Calculated properties

P63/mmc zinc(0001)/Pmc21 AlGaN2(010) [wurtzite (10-10)] by r2SCAN+rVV10 -> shortest distance across 1.98 Å, interface dipole -0.231 eV
F-43m gallium arsenide (110)/Pm-3m lead titanate (110) by r2SCAN+rVV10 -> shortest distance across 1.92 Å, interface dipole 1.45 eV
Pbcn W2C(010) on R-3m Ba2PCl(0001) by r2SCAN+rVV10 -> shortest distance across 2.48 Å, interface dipole 0.549 eV
I41md NbAs(001) on Pnma NiSi(001) by r2SCAN+rVV10 -> shortest distance across 2.44 Å
Fd-3m carbon(100)/I-4 CZTSe(100) by r2SCAN+rVV10 -> shortest distance across 1.93 Å
P63/mmc Ru2B3(10-11)/Fm-3m strontium selenide (100) by r2SCAN+rVV10 -> shortest distance across 2.45 Å, interface dipole 1.51 eV
P-3m1 Zr5Te6(10-10)/P63/mmc YCuO2(10-10) by r2SCAN+rVV10 -> shortest distance across 1.97 Å, interface dipole 1.08 eV
Fm-3m zirconium carbide (100)/R-3m calcium cyanamide (01-12) by r2SCAN+rVV10 -> shortest distance across 2.44 Å, interface dipole 0.814 eV
P3221 silica(10-10)/R3m molybdenum disulfide (0001) by r2SCAN+rVV10 -> shortest distance across 2.61 Å
Pm-3n Nb3Te(110)/R-3m RbErO2(10-14) by r2SCAN+rVV10 -> shortest distance across 2.05 Å, interface dipole 3.50 eV
P-6m2 niobium nitride (10-10)/P-1 In4Sn3O12(001) by r2SCAN+rVV10 -> shortest distance across 1.88 Å, interface dipole 0.82 eV
Pm-3n tungsten(100)/I-42d silica(110) by r2SCAN+rVV10 -> shortest distance across 2.09 Å, interface dipole -0.79 eV